Simulation summary

NaAg3ZrSe4 [P-43m] by r2SCAN (remark: without LO-TO splitting) => maximum zone-center phonon frequency (no LO-TO splitting) 269 1/cm
K4MnMo4O15 [P-3] by HSE06 => largest sphere-integrated Mn moment magnitude 4.21 μB
Ga2SnTe [I-42d], electron carriers by r2SCAN+SOC (remark: The undoped crystal's own electrons and holes change the coefficient by 10 μV/K or more up to 10¹⁸ per cm³ at 600 K and up to 10¹⁹ at 900 K, and the second set's often at heavier doping and lower temperature too. Those values hang on the gap, and on giving electrons and holes the same relaxation time. r2SCAN usually makes a gap too narrow. HSE06 gives these bands a gap of 0.56 eV) => Seebeck coefficient (1e+18 cm⁻³ doping, 900 K) -205 μV K⁻¹, Seebeck coefficient (1e+19 cm⁻³ doping, 900 K) -268 μV K⁻¹, Seebeck coefficient (1e+20 cm⁻³ doping, 900 K) -194 μV K⁻¹
Sn2ZnO2Cl2 [C2/m] by HSE06 => average distance from the Sn site to its 3 nearest neighbors 2.219 Å
HfSn2S4 [C2/m] by HSE06 with spin-orbit coupling where it matters, over all directions => m_e* 0.56 m_0
HfN(111)/GaN(0001) interface with Zn substituted for Ga, 2D concentration of 0.71×10¹⁴ atoms per cm² by r2SCAN (remark: another sort of site lies lower; an idealized interface; this method failed its lab check on Si and Ge) => ΔSBH for electrons (doped − undoped) 0.21 eV
C16H12N2O [P1] by r2SCAN+rVV10 => mean atoms-in-molecules (AIM) charge on C 0.19 e, mean atoms-in-molecules (AIM) charge on H 0.06 e, mean atoms-in-molecules (AIM) charge on O -1.19 e, mean atoms-in-molecules (AIM) charge on N -1.26 e
spinel ZnFeCrO4 [Imma] by r2SCAN+U shifted to the HSE06 gap => static refractive index n(0) 2.13, high-frequency dielectric constant ε_∞ 4.52, refractive index at 589 nm 2.21, Δn (long-wavelength limit) 0.008, Δn(589 nm) 0.014, direct absorption edge (α = 1 μm⁻¹) 3.10 eV